DFT results

1. monoclinic Cd2SrK2S4 (C2/m): PET-OMat-S+D3(BJ) (machine-learned potential) volume of the conventional unit cell 481.5 Å³, number of formula units Z 2
2. trigonal CuNiCo (P3m1): PBE volume of the conventional unit cell 33.83 Å³, number of atoms in the cell 3
3. tetragonal Rh2Ti2AsP (P-4m2): optB88-vdW volume of the conventional unit cell (6 atoms) 99.61 Å³
4. Ta2VSi2Ge (Cmmm): SG4 volume of the conventional unit cell (Z = 2) 178.9 Å³
5. orthorhombic LaSrGe (Pnma): r²SCAN volume of the conventional unit cell 408.4 Å³, number of atoms in the cell 12, volume per atom 34.03 Å³
6. tetragonal AlMgNi6C2 (P4/mmm): AM05 volume of the conventional unit cell (Z = 1) 105.3 Å³, volume per atom 10.53 Å³
7. CuPt-ordered Ga2AsSb (R3m): PBE volume of the conventional unit cell (hexagonal axes) 322.6 Å³, number of atoms in the cell 12, volume per atom 26.88 Å³
8. hexagonal yttrium trichloride (P6_3/m): r²SCAN volume of the conventional unit cell 194.1 Å³, number of formula units Z 2, volume per atom 24.26 Å³
9. tetragonal ZnHgMg2Se4 (I-42m): WC volume of the conventional unit cell 412.7 Å³, number of atoms in the cell 16
10. Hf2GaB6 (P6/mmm): r²SCAN volume of the conventional unit cell 87.78 Å³, number of atoms in the cell 9, volume per atom 9.754 Å³
11. orthorhombic HfSi2O6 (C222): PBEsol volume of the conventional unit cell (Z = 2) 305.2 Å³, volume per atom 16.95 Å³
12. HfTa3Co2 (Fmm2): r²SCAN volume of the conventional unit cell 378.2 Å³, number of formula units Z 4